First-principles data

CaC2 (I4/mmm)
functional: PBEsol
volume of the conventional unit cell (6 atoms): 92.84 Å³

Ge2S2SeTe (P3m1)
functional: LDA
volume of the conventional unit cell: 125.2 Å³
number of formula units Z: 1

BaNd2NiO5 (Immm)
functional: HSE06
volume of the conventional unit cell: 265.5 Å³
number of atoms in the cell: 18

TiGeO4 (P-421m)
functional: PBEsol
volume of the conventional unit cell (12 atoms): 119.0 Å³

Si3GeSn2 (Imm2)
functional: r2SCAN
volume of the conventional unit cell: 299.4 Å³
number of formula units Z: 2

MgCr2Se4 (Fd-3m)
functional: SevenNet-l3i5 (machine-learned potential)
volume of the conventional unit cell (56 atoms): 1246 Å³

AgSnTe2 (R-3m)
functional: r2SCAN+rVV10
volume of the conventional unit cell (hexagonal axes, 12 atoms): 326.5 Å³

Pb2In2Se5 (P-3m1)
functional: r2SCAN+rVV10
volume of the conventional unit cell (Z = 1): 242.9 Å³

Ca4MgS5 (Immm)
functional: PBEsol
volume of the conventional unit cell: 428.6 Å³
number of atoms in the cell: 20
volume per atom: 21.43 Å³

SrPbAlNbO6 (P4/nmm)
functional: r2SCAN
volume of the conventional unit cell: 238.8 Å³
number of formula units Z: 2

NbIrCu4 (F-43m)
functional: r2SCAN+rVV10
volume of the conventional unit cell (Z = 4): 300.1 Å³
volume per atom: 12.50 Å³

Sc5Ir4Pd (P4/mmm)
functional: r2SCAN
volume of the conventional unit cell (Z = 1): 168.4 Å³